First-principles data

YRh2PdGa4 intermetallic (R-3m) was studied in r2SCAN meta-GGA, where its states at the Fermi level per eV per atom of its element (Y 4d) equals 0.48, its states at the Fermi level per eV per atom of its element (Rh 4d) equals 0.60, its states at the Fermi level per eV per atom of its element (Pd 4d) equals 0.26, its states at the Fermi level per eV per atom of its element (Ga 4s) equals 0.045 and its states at the Fermi level per eV per atom of its element (Ga 4p) equals 0.28.